DFT results

| compound | symmetry | case | theory | result | measured |
|---|---|---|---|---|---|
| LuNiSi3 | Cmmm | - | DFT-r2SCAN | E_hull 0.0 meV per atom; cohesive energy Ec 5.27 eV/atom; total density of states (TDOS) at EF 0.23 per eV per atom; γ_band 2.70 mJ/(mol K²); density 6.76 g/cm^3 | - |
| Rh3CrSe4 | P-43m | - | DFT-r2SCAN | E_hull 199 meV per atom; cohesive energy Ec 4.07 eV/atom; total density of states (TDOS) at EF 0.45 per eV per atom; γ_band 8.48 mJ/(mol K²); density 6.42 g/cm^3 | - |
| (10-10)-oriented V3Ag2S6Te surface | P-62m | slab thickness = 9.4 Å | PBEsol+DMFT | electronic heat capacity coefficient 23.16 mJ/(mol K²) | - |
| Co2O5P | I4_1/amd | - | r2SCAN+U | constant-volume heat capacity at 50 K 17.6 J/(mol K); constant-volume heat capacity at 100 K 56.0 J/(mol K); constant-volume heat capacity at 200 K 110.4 J/(mol K); constant-volume heat capacity at 298 K 140.0 J/(mol K); constant-volume heat capacity at 600 K 177.6 J/(mol K); constant-volume heat capacity at 1000 K 190.4 J/(mol K) | - |
| SnTiZr | I4/mmm | - | DFT-r2SCAN | E_hull 6 meV per atom; cohesive energy Ec 5.07 eV/atom; total density of states (TDOS) at EF 0.53 per eV per atom; γ_band 3.72 mJ/(mol K²); density 6.76 g/cm^3; spin-orbit-corrected formation energy per atom -0.528 eV/atom | - |
| Al2Ga4La | Immm | - | DFT-r2SCAN | E_hull 27 meV per atom; cohesive energy Ec 3.59 eV/atom; total density of states (TDOS) at EF 0.13 per eV per atom; γ_band 2.10 mJ/(mol K²); density 5.51 g/cm^3 | - |
| Ca2NiTiO6 | R-3 | - | r2SCAN+U | constant-volume heat capacity at 50 K 22 J/(mol K); constant-volume heat capacity at 100 K 73 J/(mol K); constant-volume heat capacity at 200 K 151 J/(mol K); constant-volume heat capacity at 298 K 192 J/(mol K); constant-volume heat capacity at 600 K 232 J/(mol K); constant-volume heat capacity at 1000 K 243 J/(mol K) | - |
| Ga2Cu2Se3S | C2 | - | DFT-PBEsol | mean linear expansion coefficient α at 300 K 7.608 ×10⁻⁶ K⁻¹; Grüneisen coefficient at a temperature of 300 K 0.908; constant-pressure heat capacity at 300 K 187.60 J/(mol K); S at 298.15 K 276.08 J/(mol K) | - |
| LaPd6Ge4 | P-6m2 | - | DFT-r2SCAN | E_hull 7 meV per atom; cohesive energy Ec 4.68 eV/atom; total density of states (TDOS) at EF 0.49 per eV per atom; γ_band 12.8 mJ/(mol K²); density 9.60 g/cm^3 | - |
| Fe8NbHf3 | R3m | - | DFT-r2SCAN | E_hull 5 meV per atom; cohesive energy Ec 5.43 eV/atom; total density of states (TDOS) at EF 0.55 per eV per atom; γ_band 15.7 mJ/(mol K²); density 10.43 g/cm^3; spin-orbit-corrected formation energy per atom -0.197 eV/atom | - |
| Zn7Ni4La3 | C2/m | - | DFT-r2SCAN | E_hull 66 meV per atom; cohesive energy Ec 3.23 eV/atom; total density of states (TDOS) at EF 0.59 per eV per atom; γ_band 19.3 mJ/(mol K²); density 7.52 g/cm^3 | - |
| Ti6O | P-31m | ε_biax = +1% in the (11-20) plane | PBEsol+DMFT | electronic heat capacity coefficient 14.581 mJ/(mol K²) | - |
| Al2La6ON | Fm-3m | - | r2SCAN+rVV10 | E_hull 0.0 meV per atom; cohesive energy Ec 5.26 eV/atom; total density of states (TDOS) at EF 0.43 per eV per atom; γ_band 10.2 mJ/(mol K²); density 5.92 g/cm^3 | - |
| RhPdYMg | F-43m | - | DFT-PBEsol | minimum optical phonon frequency ω_min at the Γ point (imaginary modes negative) 114.8 cm-1; mean linear expansion coefficient α at 300 K 12.71 ×10⁻⁶ K⁻¹; Grüneisen coefficient at a temperature of 300 K 1.875; constant-pressure heat capacity at 300 K 98.12 J/(mol K); S at 298.15 K 145.40 J/(mol K) | - |
| NbHfAs | P4/nmm | - | PBEsol+DMFT | electronic heat capacity coefficient 4.179 mJ/(mol K²) | - |
| FeTi2Sb | P2_1/m | - | DFT-r2SCAN | E_hull 137 meV per atom; cohesive energy Ec 4.44 eV/atom; total density of states (TDOS) at EF 0.53 per eV per atom; γ_band 5.00 mJ/(mol K²); density 6.85 g/cm^3; spin-orbit-corrected formation energy per atom -0.296 eV/atom | - |
| Ga2Pt5Fe | Cmmm | - | DFT-r2SCAN | E_hull 17 meV per atom; cohesive energy Ec 5.34 eV/atom; total density of states (TDOS) at EF 0.27 per eV per atom; γ_band 5.04 mJ/(mol K²); density 16.55 g/cm^3; spin-orbit-corrected formation energy per atom -0.471 eV/atom | - |
| TlHg2Br | Cmcm | - | r2SCAN+rVV10 | cohesive energy Ec 1.76 eV/atom; total density of states (TDOS) at EF 0.10 per eV per atom; γ_band 0.92 mJ/(mol K²); density 9.57 g/cm^3; spin-orbit-corrected formation energy per atom -0.372 eV/atom | - |
| Tl3Na9K | C2/m | - | DFT-r2SCAN | E_hull 15 meV per atom; cohesive energy Ec 1.38 eV/atom; total density of states (TDOS) at EF 0.42 per eV per atom; γ_band 12.7 mJ/(mol K²); density 3.25 g/cm^3; spin-orbit-corrected formation energy per atom -0.109 eV/atom | - |
| RuCeSi | P4/nmm | - | DFT-r2SCAN | E_hull 9 meV per atom; cohesive energy Ec 5.81 eV/atom; total density of states (TDOS) at EF 1.00 per eV per atom; γ_band 7.08 mJ/(mol K²); density 7.31 g/cm^3 | Sommerfeld coefficient = 219.9 mJ/(mol K²) |
| YbSi2 | P6/mmm | - | DFT-r2SCAN | E_hull 28 meV per atom; cohesive energy Ec 4.32 eV/atom; total density of states (TDOS) at EF 0.41 per eV per atom; γ_band 2.91 mJ/(mol K²); density 6.95 g/cm^3; spin-orbit-corrected formation energy per atom -0.538 eV/atom | density = 7.54 g/cm³ (hexagonal) |
| Ga2ZnCo9 | P4/mmm | in the unit cell of Cu9ZnGa2 | PBEsol+DMFT | electronic heat capacity coefficient 304.2 mJ/(mol K²) | - |
| BeMo3TaB3 | Amm2 | - | DFT-r2SCAN | E_hull 0.0 meV per atom; cohesive energy Ec 6.48 eV/atom; total density of states (TDOS) at EF 0.41 per eV per atom; γ_band 7.76 mJ/(mol K²); density 9.82 g/cm^3; spin-orbit-corrected formation energy per atom -0.580 eV/atom | - |
| Sr4Tl2N | I41/amd | - | DFT-r2SCAN | E_hull 0.0 meV per atom; cohesive energy Ec 2.91 eV/atom; total density of states (TDOS) at EF 0.45 per eV per atom; γ_band 7.42 mJ/(mol K²); density 6.12 g/cm^3; spin-orbit-corrected formation energy per atom -0.633 eV/atom | - |